First-principles data

Crystal, Symmetry, System, Functional, Average volume per atom [Å3/atom]
Ag6Mg4SrBa, P6/mmm, (10-10) in-plane biaxial strain of +1.5%, PBEsol, 23.0